Calculations on Si3 Zr1 (Pmma, orthorhombic) with PET-MAD, harmonic, on a structure that the potential relaxed and DFT didn't yield a ratio of the lowest phonon gap's upper edge to its lower (1 if there is no gap) by a learned potential of 1, a zero-point energy by a learned potential of 50.3 meV per atom and a vibrational entropy at 298 K by a learned potential of 90.4 J/(mol K). With a learned potential, harmonic, on a structure that the potential relaxed and DFT didn't, we obtain for B2 F8 Mg1 (C2/m, monoclinic) a ratio of the lowest phonon gap's upper edge to its lower (1 if there is no gap) by a learned potential of 1.57, a zero-point energy by a learned potential of 86.3 meV per atom and a vibrational entropy at 298 K by a learned potential of 220 J/(mol K).